We ran r2SCAN+rVV10 on Sn$_{2}$Nb$_{2}$O$_{5}$ [#12] (remark: the magnetic order is undecided) and found that its magnetic moment is 0.17 μB per formula unit.
We ran PBEsol+SOC on Fe$_{2}$Co$_{3}$Ge [#164] and found that its total magnetization is 10.04 μB per formula unit.
When CuZn$_{2}$AlTe$_{4}$ [#82] is calculated with r2SCAN+rVV10, the total magnetic moment per formula unit is 0.00 μB.
We ran SCAN on CoMo [#221] (remark: not the ground state) and found that its total magnetic moment is 2.32 μB/formula unit.
When SrRu3O9 [P-3m1] is calculated with DFT (r2SCAN), the total spin moment is 0.00 μB per formula unit.
We ran DFT (PBEsol) on CoSc$_{2}$SnO$_{6}$ [#187] (remark: another spin order may be lower) and found that its net magnetic moment is 3.31 μB/formula unit.
We ran DFT (PBE) on MnRhNiSn [F-43m] and found that its magnetic moment is 4.28 μB/formula unit.
When Pb$_{2}$TiTcO$_{6}$ [#7] is calculated with DFT (r2SCAN), the total spin moment per formula unit is 0.00 μB.
We ran r2SCAN+D4 on Cu4SI2 [P21] and found that its total magnetic moment per formula unit is 0.00 Bohr magnetons.
When Ti$_{3}$O [#163] is calculated with DFT (r2SCAN), the total spin moment is 0.00 μB per formula unit.
When CaAl$_{2}$Ge$_{2}$ [#164] is calculated with DFT (PBE), the magnetic moment per formula unit is 0.00 μB.
When AcZnPuO$_{6}$ [#149] is calculated with r2SCAN+U, the net magnetic moment is 1.00 μB per formula unit.
We ran hybrid DFT (HSE06) on Li$_{3}$Ba$_{5}$Ag$_{2}$Te$_{5}$F$_{5}$ [#81] and found that its net moment per formula unit is 0.00 μB.
When Tl$_{2}$TiO$_{3}$ [#62] is calculated with DFT (r2SCAN), the magnetic moment is 0.00 μB/formula unit.
When ZrCo$_{5}$ [#216] is calculated with HISS, the net magnetic moment is 7.81 μB per formula unit.
We ran r2SCAN+U+rVV10 on Al$_{2}$TiCl$_{8}$ [#15] and found that its total spin moment is 0.00 μB per formula unit.
When W$_{3}$CP [#63] is calculated with DFT (r2SCAN), the total spin moment is 0.00 μB per formula unit.
We ran DFT (r2SCAN) on TcFeRuSi [#216] and found that its magnetic moment is 0.00 μB per formula unit.
When Ti$_{8}$Ge$_{15}$OsO$_{48}$ [#1] is calculated with hybrid DFT (HSE06), the magnetic moment is 0.00 μB/formula unit.
We ran PBE+U on Cu$_{2}$CoO$_{2}$F [#164] (remark: another spin order may be lower) and found that its total magnetic moment per formula unit is 1.99 Bohr magnetons.
When Co$_{2}$Pt$_{3}$Cu$_{7}$ [#65] is calculated with DFT (r2SCAN) (remark: another spin order may be lower), the magnetic moment is 4.78 μB per formula unit.
When RbAmS2 [P63/mmc] is calculated with r2SCAN+rVV10, the total spin moment is 6.0 μB per formula unit.
When Ba$_{3}$Ca$_{2}$O$_{5}$ [#75] is calculated with DFT (r2SCAN), the net moment per formula unit is 0.00 μB.
When Cr$_{5}$Ge$_{3}$ [#140] is calculated with DFT (r2SCAN) (remark: in its own antiferromagnetic order), the total magnetic moment per formula unit is 0.00 Bohr magnetons.
When B2 FeCo [#221] is calculated with DFT (r2SCAN), the net magnetic moment is 4.8 μB per formula unit.
When GdNi [#63] is calculated with RPBE (remark: in its own antiferromagnetic order), the magnetic moment per formula unit is 0.00 μB.
We ran DFT (r2SCAN) on La$_{3}$RuIr$_{2}$Sn$_{3}$ [#189] and found that its total magnetization is 0.00 μB per formula unit.
We ran DFT (r2SCAN) on In$_{3}$BS$_{3}$ [#11] and found that its net magnetic moment is 0.00 μB/formula unit.
We ran RPBE on rock salt ytterbium phosphide and found that its total spin moment is 0.00 μB per formula unit.
We ran DFT (r2SCAN) on Mn2Co5GeB2 [P4/mbm] and found that its magnetic moment is 10.05 μB per formula unit.
We ran r2SCAN+rVV10 on V2Os [I4/mmm] and found that its magnetic moment is 0.00 μB/formula unit.
We ran DFT (r2SCAN) on ZrSiSe [I4/mmm] and found that its magnetic moment is 0.00 μB/formula unit.